crystal & symmetry & method & result & lab value \\
\hline
rock-salt LaAs & - & r2SCAN+rVV10 & shear modulus 45 GPa; Young's modulus 112 GPa & - \\
Sc4RuPt3 & P4/mmm & r2SCAN meta-GGA & shear modulus 36.8 GPa; Young's modulus 102 GPa; Poisson ratio 0.39; density 10.4 g/cm³; hydrostatic bulk modulus 151 GPa; universal anisotropy index 5.2 & - \\
Ag2Zn4Al3 & C2/m & r2SCAN meta-GGA & shear modulus 27.9 GPa; Young's modulus 76.0 GPa; Poisson ratio 0.36; density 6.55 g/cm³; hydrostatic bulk modulus 88.9 GPa; universal anisotropy index 1.3 & - \\
BaRh2In9 & P6/mmm & r2SCAN meta-GGA & shear modulus 32.9 GPa; Young's modulus 84.3 GPa; Poisson ratio 0.28; density 7.73 g/cm³; hydrostatic bulk modulus 63.0 GPa; universal anisotropy index 0.14 & - \\
GdPd & Cmcm & r2SCAN meta-GGA & shear modulus 23 GPa; Young's modulus 64 GPa & - \\
NbCoNiB2 & I-4m2 & r2SCAN meta-GGA & shear modulus 195 GPa; Young's modulus 480 GPa; Poisson ratio 0.23; density 8.05 g/cm³; hydrostatic bulk modulus 295 GPa; universal anisotropy index 0.20 & - \\
kappa-Co3AlC & Pm-3m & r2SCAN meta-GGA & shear modulus 123 GPa; Young's modulus 311 GPa & - \\
Ba6ThO8 & Fm-3m & r2SCAN meta-GGA & shear modulus 37 GPa; Young's modulus 94 GPa & - \\
ordered Hg0.75Zn0.25S & P-43m & r2SCAN+rVV10 & shear modulus 17 GPa; Young's modulus 47 GPa & - \\
RbPO3 & P21/c & r2SCAN meta-GGA & shear modulus 14.8 GPa; Young's modulus 38.0 GPa; Poisson ratio 0.28; density 3.29 g/cm³; hydrostatic bulk modulus 28.4 GPa; universal anisotropy index 1.6 & - \\
SrMg6Ge2 & P4/mmm & r2SCAN meta-GGA & shear modulus 32.7 GPa; Young's modulus 78.9 GPa; Poisson ratio 0.21; density 3.02 g/cm³; hydrostatic bulk modulus 45.1 GPa; universal anisotropy index 0.06 & - \\
Ni3Pt & C2/m & r2SCAN meta-GGA & shear modulus 98.8 GPa; Young's modulus 256 GPa; Poisson ratio 0.30; density 12.8 g/cm³; hydrostatic bulk modulus 210 GPa; universal anisotropy index 0.73 & - \\
TaPt & Pmma & r2SCAN meta-GGA & shear modulus 113 GPa; Young's modulus 297 GPa; Poisson ratio 0.31; density 19.2 g/cm³; hydrostatic bulk modulus 263 GPa; universal anisotropy index 0.98 & - \\
NiV5(PO4)6 & P1 & r2SCAN+U & shear modulus 42.2 GPa; Young's modulus 115 GPa; Poisson ratio 0.36; density 3.44 g/cm³; hydrostatic bulk modulus 138 GPa; universal anisotropy index 1.8 & - \\
Ba2PdSb2 & C2/m & r2SCAN+rVV10 & shear modulus 21.3 GPa; Young's modulus 54.9 GPa; Poisson ratio 0.29; density 6.20 g/cm³; hydrostatic bulk modulus 43.3 GPa; universal anisotropy index 0.23 & - \\
TbTiSi & P4/nmm & r2SCAN meta-GGA & shear modulus 59 GPa; Young's modulus 146 GPa & - \\
CsPrHgSe3 & Cmcm & r2SCAN+rVV10 & shear modulus 16.2 GPa; Young's modulus 40.2 GPa; Poisson ratio 0.24; density 6.06 g/cm³; hydrostatic bulk modulus 24.4 GPa; universal anisotropy index 1.1 & density = 6.153 g/cm³ (orthorhombic, 153 K, calculated from X-ray cell) \\
MgVTeO6 & P-31c & r2SCAN meta-GGA & shear modulus 69.1 GPa; Young's modulus 176 GPa; Poisson ratio 0.27; density 5.00 g/cm³; hydrostatic bulk modulus 120 GPa; universal anisotropy index 0.49 & - \\
Ti2Rh6B & Fm-3m & r2SCAN meta-GGA & shear modulus 121 GPa; Young's modulus 313 GPa & - \\
TaNbCo & Fmmm & r2SCAN meta-GGA & shear modulus 73.5 GPa; Young's modulus 199 GPa; Poisson ratio 0.35; density 12 g/cm³; hydrostatic bulk modulus 223 GPa; universal anisotropy index 0.58 & - \\
ZrP2O7 & Pa-3 & r2SCAN meta-GGA & shear modulus 51.1 GPa; Young's modulus 136 GPa; Poisson ratio 0.33; density 2.90 g/cm³; hydrostatic bulk modulus 137 GPa; universal anisotropy index 0.55 & shear modulus = 35 GPa (ceramic, about 96% dense, pressureless sintered), Young's modulus = 87 GPa (ceramic, about 96% dense, pressureless sintered), density = 3.195 g/cm³ (X-ray), bulk modulus = 39 GPa \\
ordered Rb0.5Li0.5Cl & Cmcm & r2SCAN meta-GGA & shear modulus 10 GPa; Young's modulus 26 GPa & - \\
Ga2AlN3 & Imm2 & r2SCAN meta-GGA & shear modulus 119 GPa; Young's modulus 297 GPa & - \\
CsKAgSb & P21/m & r2SCAN+rVV10 & shear modulus 9.0 GPa; Young's modulus 23.3 GPa; Poisson ratio 0.30; density 4.53 g/cm³; hydrostatic bulk modulus 19.6 GPa; universal anisotropy index 2.0 & - \\